Formula & Symmetry & Theory & Size of the largest magnetic moment inside any iron atomic sphere [Bohr magnetons] \\
\hline
FeRbFr$_2$F$_6$ & Fm-3m, #225 & HSE06 hybrid DFT & 4.13 \\